First-principles data

Task: estimate the r2SCAN with HSE06 band edges result for a native Au interstitial in monoclinic Au2(Se2O5)(SeO3)2 (C2/c) (μ_i fixed by the host's decomposition phases) (remark: further charges may be stable).
Answer: E_form (E_F at midgap) 1.38 eV

Q: What does r2SCAN with HSE06 band edges give for an As antisite on the P site in monoclinic Be2Si2As3P (C2) (growth conditions most conducive to defect formation)?
A: The E_form (E_F at midgap) is -0.01 eV.

Task: estimate the r2SCAN with HSE06 band edges result for a native O interstitial in orthorhombic TiSn3O8 (Immm) (growth conditions most conducive to defect formation) (remark: further charges may be stable).
Answer: E_form (E_F at midgap) 3.33 eV

Q: What does r2SCAN with HSE06 band edges give for a native S interstitial in orthorhombic ordered Cd0.5Zn0.5S (Pmc21) (growth conditions most conducive to defect formation)?
A: The E_form (E_F at midgap) is 1.35 eV.

Q: What does r2SCAN with HSE06 band edges give for a H interstitial in T-YTaO4 (growth conditions most conducive to defect formation)?
A: The E_form (E_F at midgap) is 1.28 eV.

Q: What does r2SCAN+rVV10 with HSE06 band edges give for the Sb vacancy in InSb (growth conditions most conducive to defect formation) (remark: further charges may be stable)?
A: The E_form (E_F at midgap) is 2.10 eV.

Q: What does r2SCAN+rVV10 with HSE06 band edges give for I incorporated on the Te sublattice in wurtzite CdTe (growth conditions most conducive to defect formation)?
A: The E_form (E_F at midgap) is 0.12 eV.

Task: estimate the r2SCAN+rVV10 with HSE06 band edges result for the Te vacancy in monoclinic Ag2HgSiTe3Se (Cm) (Wyckoff position 2a at (0.32, 0, 0.79), chemical potentials most favourable to the defect) (remark: further charges may be stable).
Answer: E_form (E_F at midgap) 1.95 eV